DFT results

CuAu₃ (111) (Pm3̄m) on top of BiNbO₄ (010) (Pnna); r2SCAN+rVV10 (remark: this method failed a lab check: work of separation); work of separation: 0.47 J/m²
FePt (001) (P4/mmm) on top of GeTe (100) (Fm3̄m); r2SCAN+rVV10 (remark: this method failed a lab check: work of separation); work of separation: 2.34 J/m²